Simulation summary

| Crystal | Space group | Method | Remark | Result |
|---|---|---|---|---|
| O4Pb3Tl | P4mm, #99 | r2SCAN | - | unit-cell volume 160.7 Å³; number of formula units Z 1 |
| SeTi3 | Pm-3n, #223 | optB88-vdW | - | unit-cell volume 129.1 Å³; number of formula units Z 2 |
| Ge2Si | Fm-3m, #225 | RPBE | - | unit-cell volume 251.5 Å³; number of formula units Z 4 |
| CaINZn | R3m, #160 | SevenNet-0 (machine-learned potential) | - | unit-cell volume (hexagonal axes) 253.5 Å³; number of atoms in the cell 12 |
| Bi2Hf3Sc | P-4m2, #115 | GAM | - | unit-cell volume (6 atoms) 145.6 Å³ |
| AuCd-type MoPt | - | BEEF-vdW | - | unit-cell volume 62.16 Å³; number of formula units Z 2 |
| MoNbS3Se | P3m1, #156 | GFN1-xTB (tight binding) | doubtful: it relaxed to a cell whose proportions differ from the given one's by over 8% | unit-cell volume 103.8 Å³; number of formula units Z 1; volume per atom 17.30 Å³ |
| Al4As3P | P-43m, #215 | GFN1-xTB (tight binding) | - | unit-cell volume 172.3 Å³; number of formula units Z 1 |
| OsZr | Pm-3m, #221 | PBEsol | - | unit-cell volume 34.24 Å³; number of atoms in the cell 2 |
| Sc3Ir2Co | Cmmm | r2SCAN | - | unit-cell volume (24 atoms) 390.1 Å³ |
| Ge9Sn | Cm, #8 | LDA | - | unit-cell volume 468.7 Å³; number of atoms in the cell 20 |
| LaNiH7 | P63/mmc | r2SCAN | - | unit-cell volume (Z = 2) 141.5 Å³ |
| LaNa9S12Si4 | C2, #5 | r2SCAN | - | unit-cell volume (52 atoms) 1142 Å³ |
| Hf6TiZr2 | Amm2, #38 | r²SCAN+rVV10 | - | unit-cell volume 385.5 Å³; number of atoms in the cell 18 |
| Au4YZn2Zr | P4/mmm, #123 | r2SCAN | - | unit-cell volume (Z = 1) 148.9 Å³; volume per atom 18.61 Å³ |
| corundum-type indium oxide | R-3c, #167 | PET-MAD-S 1.6 (machine-learned potential) | - | unit-cell volume (hexagonal axes) 382.1 Å³; number of formula units Z 6 |
| orthorhombic SrSnO3 | Pnma | rigid-ion Morse (force field) | - | unit-cell volume 267.2 Å³; number of atoms in the cell 20; volume per atom 13.36 Å³ |
| HfTi2N2O | I4mm | PBE | - | unit-cell volume (12 atoms) 127.6 Å³ |
| SiGe | Cm | Tersoff (force field) | - | unit-cell volume (20 atoms) 425.4 Å³ |
| AsPt3Te4Y8 | R-3m, #166 | r²SCAN+rVV10 | - | unit-cell volume (hexagonal axes, Z = 3) 1288 Å³ |
| rock-salt niobium carbide | Fm-3m, #225 | SevenNet-l3i5 (machine-learned potential) | - | unit-cell volume 91.46 Å³; number of formula units Z 4 |
| B5P6Sb | Amm2, #38 | rev-vdW-DF2 | - | unit-cell volume 407.9 Å³; number of formula units Z 2 |
| O8ScV2Y | I-4m2, #119 | r²SCAN+U | - | unit-cell volume 300.5 Å³; number of formula units Z 2 |
| GeNi4Si3Ti4 | Pm, #6 | PBEsol | - | unit-cell volume 155.8 Å³; number of atoms in the cell 12 |